Computed values

At the rigid-ion Morse (force field) level, cubic BaTiO3 shows a cell volume (Z = 1) of 64.12 Å³. At the GFN1-xTB (tight binding) level, GaB3N2P2 [P-6m2, No. 187] shows a cell volume of 108.3 Å³ and a number of formula units Z of 1. According to r2SCAN+D3(BJ), SnSe2 [R-3m, No. 166] has a cell volume (hexagonal axes) of 240.5 Å³ and a number of formula units Z of 3. According to PBEsol, Ga4P2AsSb [P-42m] has a cell volume (8 atoms) of 181.5 Å³ and a volume per atom of 22.69 Å³.